First-principles data

Crystal  Space group  Case  Method  Remark  Result
LaB2O4F  Pbca  at 300 K  r²SCAN  -  cubic forces at classical thermal displacements percent of harmonic 13
GaP(110) deposited on cubic ZnS(110)  -  -  r2SCAN+rVV10  -  work of separation 1.67 J/m²; shortest distance across 2.32 Å; interface dipole 0.04 eV
orthorhombic SrNi  Cmcm  -  r²SCAN  -  plasma frequency 2.99 eV; rms Fermi velocity 3.93 ×10⁵ m/s; resistivity times mean free path 23.0 ×10⁻¹⁶ Ω m²; lowest plasma frequency 2.41 eV; highest plasma frequency 3.59 eV; resistivity times mean free path along best axis 14.3 ×10⁻¹⁶ Ω m²
InAlPAs  Pmm2  neutral As-on-In antisite (next to 2 As and 2 P), 32-atom cell, from the pure elements  r²SCAN  -  defect formation energy 2.22 eV
TaWMo2  Imm2  -  r²SCAN  -  energy of formation -0.13 eV/atom
non-crystalline La–Hf–Nb–O (17.5 at.% La, 9.8 at.% Hf, 7.7 at.% Nb and 65 at.% O)  -  -  r²SCAN  a learned potential made the glass  static dielectric constant 21.929
triclinic lithium diphosphate  P1̄  -  r²SCAN  -  calculated least direct gap 6.52 eV
trigonal ZrTeSe  P3̄m1  with the lattice vectors of PdTeSe  r²SCAN  -  density of states within about 0.4 eV of the Fermi level 0.308 states/eV per atom
monoclinic C₅H₆O₄S₃  C2/c  -  r2SCAN + spin-orbit coupling  -  r2SCAN gap with the coupling 2.55 eV
monoclinic ScSbS₃  P2₁/m  -  HSE06 + spin-orbit coupling  -  undoped Seebeck coefficient (600 K) 127 μV/K; undoped Seebeck coefficient (900 K) 75 μV/K
tetragonal Sc₃Os₂Al  P4/mmm  189Os Mössbauer resonance  r²SCAN  -  isomer shift against a source of ¹⁸⁹Ir (Os) -0.91 mm/s
hexagonal Co₂Al₃  P6₃/mmc  6 GPa  r²SCAN  -  volume 13.8 Å³/atom